1. cubic Ti8CN7 (No. 225), Al as a dilute alloying solute: r²SCAN (remark: it replaces Ti; with a chemical potential of -2.24 eV for the replaced atom) heat of solution from its element -0.61 eV